Computed values

r2SCAN+rVV10 gives amorphous Al40Zr36Ta24 oxide (remark: a learned potential made the glass) a mass density (ρ) of 5.534 g/cm³, a modulus of elasticity in tension of 133.781 GPa, a mean coordination of the cations of 5.655, an average bond length of 1.999 angstrom and a ΔE$_{form}$ of -3.312 eV per atom.
r2SCAN+rVV10 predicts that cubic ErNiSb(110) on top of cubic SrTiO$_3$(110) has an ideal work of separation (W$_{sep}$) of 1.74 J/m^2, a shortest interatomic distance across the interface of 1.99 angstrom and an interfacial dipole of -0.05 eV.
r2SCAN+rVV10 with HSE06 band edges predicts that cubic ZrIr$_3$(100) deposited on orthorhombic PbZrO$_3$(100) (remark: this method failed a lab check: a barrier's change between two metals on one substrate) has an n-type barrier height of 1.54 eV and a p-type barrier height of 2.00 eV.
r2SCAN gives hexagonal HfPtZn (P$\bar{6}$2m) a ρλ figure of merit along the worst transport axis of 21.6 ×10⁻¹⁶ Ω m².
r2SCAN shifted to the HSE06 gap predicts that monoclinic Ca$_2$AcRuO$_6$ (Pc) has a long-wavelength index of refraction of 2.19, an ε$_∞$ of 4.80, a refractive index n (λ = 589 nm) of 2.31, a Δn (long-wavelength limit) of 0.028, an optical birefringence at 589 nm of 0.042 and an Abbe no. of 10.
r2SCAN predicts that tetragonal Y$_2$Pt$_2$Au (P4/mbm) has a ρλ figure of merit along the worst transport axis of 17.3 ×10⁻¹⁶ Ω m².
r2SCAN+rVV10 gives cubic ScAl$_3$(100) on top of monoclinic Lu$_2$Si$_2$O$_7$(110) a shortest interatomic distance across the interface of 2.20 angstrom and an interfacial dipole of 0.820 eV.
HSE06 gives La2PbO (P4/nmm) a formation energy from the elements of -1.9 eV per atom.
r2SCAN+rVV10 predicts that ZnBeTe2 (Pna21) has a m$_h$* along a of 0.55 mₑ, a hole eff. mass (b direction) of 0.57 mₑ and a hole eff. mass (c direction) of 0.97 mₑ.
HSE06 predicts that triclinic MnNb$_3$(PO$_4$)$_6$ (P1) has a largest sphere-integrated Mn moment magnitude of 3.33 Bohr magnetons.
r2SCAN predicts that Ba3ZnB5O10(PO4) (Pmn21) has an electron m* (∥ c) of 0.59 mₑ, a m$_e$* along b of 0.59 mₑ and a m$_e$*[100] of 0.61 mₑ.
r2SCAN predicts that monoclinic Li$_2$CaZrSe$_4$ (P2/m) has a m$_e$* along b of 0.26 mₑ, a m$_e$* along [101] of 0.73 mₑ and a m$_e$* at 3° from [10$\bar{1}$] of 4.6 mₑ.
HSE06+SOC predicts that tetragonal NaAlGe (P4/nmm) has an undoped Seebeck coefficient α at 300 K (scattering rate ∝ DOS) of -47 μV K⁻¹, an undoped Seebeck coefficient α at 600 K (scattering rate ∝ DOS) of -60 μV K⁻¹ and an undoped Seebeck coefficient α at 900 K (scattering rate ∝ DOS) of -48 μV K⁻¹.
r2SCAN with HSE06 band edges predicts that Nb on Y's site in tetragonal YNbO4 (I41/a) (remark: further charges may be stable) has a (2+/+) CTL above the VBM of 3.47 eV, a (2+/+) CTL below the CBM of 1.99 eV and a (+/0) CTL below the CBM of 1.40 eV.
r2SCAN+SOC predicts that ZnCrSnS4 (Imma) has a magnetocrystalline anisotropy constant of 0.062 MJ/m³, a magnetic anisotropy ΔE of 0.054 meV per magnetic atom, an anisotropy field of 0.68 T, a κ (magnetic hardness) of 1.22, a BH_max limit of 10 kJ/m³ and a μ₀M_spin of 0.23 T.
HSE06 gives tetragonal Zn$_2$GeSiN$_4$ (I$\bar{4}$2m) (-3% [001] uniaxial strain, lateral dimensions fixed) a calculated energy band gap of 3.5 eV.
r2SCAN predicts that orthorhombic Sr$_2$PtSn$_6$ (Amm2) has a mean atomic volume of 29 Å3/atom.
PET-MAD-S 1.6 (machine-learned potential) gives rhombohedral Pb$_4$ZnS$_2$Te$_3$ (R3m) (remark: without LO-TO splitting) a highest-frequency Γ mode without LO–TO splitting of 240 cm⁻¹.
rSCAN predicts that tetragonal RuZn$_2$ (P4/mmm) has a mean atomic volume of 17 Å3/atom.
r2SCAN predicts that monoclinic Sr$_2$AuGe$_2$ (C2/m) has a mean atomic volume of 27 Å3/atom.
PBEsol+DMFT predicts that triclinic MnCoPd$_2$Ni$_8$ (P$\bar{1}$) (+1.6% equibiaxial strain in (001)) has a largest local d moment surviving at long times in the paramagnet of 3.815 Bohr magnetons and a largest instantaneous d-electron local moment of 3.925 Bohr magnetons.
r2SCAN+rVV10 predicts that monoclinic Ir(HF$_2$)F$_4$ (C2/m) has an absolute local spin moment on Ir including SOC of 0.77 Bohr magnetons.
HSE06 predicts that chlorine incorporated on the oxygen sublattice adjacent to niobium incorporated on the zirconium sublattice in monoclinic zirconium oxide has a total magnetic moment in charge state +4 of 0 Bohr magnetons, a total magnetic moment in charge state +2 of 0 Bohr magnetons, a total magnetic moment in charge state +1 of 1 Bohr magnetons, a total magnetic moment in charge state 0 of 2 Bohr magnetons, a total magnetic moment in charge state -1 of 1 Bohr magnetons and a total magnetic moment in charge state -2 of 0 Bohr magnetons.
Boltzmann equation in r2SCAN+rVV10, with Se's mass set to 127.6 predicts that trigonal Sr$_2$Bi$_2$Se$_5$ (P$\bar{3}$m1) (temperature: 300, mass of: Se, mass: 127.6) has a share of κ$_{lat}$ due to interband phonon tunnelling at 300 K (r2SCAN, Boltzmann equation, mass substitution on one element) of 9.11 %, a Γ$_{4ph}$/Γ$_{total}$ of heat-carrying phonons at 300 K (r2SCAN, BTE, mass of one element changed) of 8.0 %, a Λ$_{50}$ at 300 K (phonon BTE, r2SCAN, mass of one element changed) of 14.8 nm, a r2SCAN phonon thermal conductivity in the a direction at 300 K from Boltzmann transport theory with one element's mass artificially altered of 2.20 W/(m·K), a κ$_L$ along b at 300 K (r2SCAN, phonon BTE, modified mass for one element) of 2.20 W/(m·K) and a c-axis lattice thermal conductivity at 300 K from the Boltzmann transport equation in r2SCAN with the atomic mass of one element altered of 0.67 W/(m·K).
r2SCAN+U gives orthorhombic V$_3$O$_5$F (Pmn2$_1$) a phonon cutoff frequency of 766 cm⁻¹, a maximum longitudinal phonon frequency at the Gamma point of 765 cm⁻¹, a mean phonon frequency of 377 cm⁻¹, a Debye temperature from the mean phonon frequency of 724 K, a largest gap in the phonon spectrum of 0 cm⁻¹ and a zero-point energy (ZPE) of 70.2 meV per atom.
r2SCAN+U gives rhombohedral ZnMn$_2$GeO$_6$ (R3) an effective mass of holes in the a–b plane of 1.7 mₑ and a hole eff. mass (c direction) of 1.6 mₑ.
r2SCAN predicts that tetragonal Rh$_2$PtIn (P4/mmm) has a calculated band gap including spin-orbit coupling of 0.00 eV.
r2SCAN gives tetragonal TiTa (P4/nmm) a N(E$_F$) of 1.25 per eV per atom.
TASK gives a (0001)-oriented hexagonal americium(III) chloride surface (P6$_3$/m) (8.2 Å thick film) a VBM depth below vacuum of 6.4 eV.
rMS-RPBEl gives tetragonal strontium stannate (I4/mcm) (remark: doubtful) a reciprocal of the direction-averaged inverse hole effective mass of 1.762 mₑ.
r2SCAN+SOC gives trigonal CoRhSb$_2$ (P$\bar{3}$m1) a m$_{orb}$(Rh) for M ∥ a of 0.010 Bohr magnetons.
vdW-DF predicts that rhombohedral TiZrSnS$_6$ (R$\bar{3}$) (R$\bar{3}$ atomic arrangement with 0% mixed pairs) (remark: doubtful: it includes the strain energy of another functional's geometry) has an energy difference ΔE with respect to the R3 ordered configuration of -2.761 meV per atom.